Calculated properties

Crystal, Space group, Method, Hole effective mass along the b axis [m0]
C16H20O, "P21, monoclinic", r2SCAN+rVV10, 0.97